Compound & Space group & Method & Result \\
\hline
Cu4Ni2Sr & I4/mmm, No. 139 & r²SCAN & EFG asymmetry parameter η at the Cu site 0.95; Cu quadrupolar coupling magnitude 25.6 MHz; highest Cu NQR frequency 14.6 MHz \\
Ba15Sr4Ca & P4/mmm & r²SCAN & EFG asymmetry parameter η at the Ca site 0.00 \\
Th2AuSi3 & P-6m2 & r²SCAN & EFG asymmetry parameter η at the Th site 0.00 \\
Au8Ge2Bi & C2/m, No. 12 & r²SCAN & EFG asymmetry parameter η at the Ge site 0.99; Ge quadrupolar coupling magnitude 20.7 MHz; highest Ge NQR frequency 3.16 MHz; principal component of the electric field gradient at the bismuth site -19.3 ×10²¹ V/m²; EFG asymmetry parameter η at the Bi site 0.45 \\
Hf2MnIr & P4/mmm & r²SCAN & EFG asymmetry parameter η at the Hf site 0.00; principal component of the electric field gradient at the manganese site 3.35 ×10²¹ V/m²; EFG asymmetry parameter η at the Mn site 0.00 \\
Ga4Ir5Ta & P4/mmm, No. 123 & r²SCAN & EFG asymmetry parameter η at the Ta site 0.00 \\
ZnMgYCa & P4mm, No. 99 & r²SCAN & EFG asymmetry parameter η at the Zn site 0.00 \\
AuCuLa & P-6m2, No. 187 & r²SCAN & EFG asymmetry parameter η at the La site 0.00; principal component of the electric field gradient at the copper site 6.89 ×10²¹ V/m²; EFG asymmetry parameter η at the Cu site 0.00 \\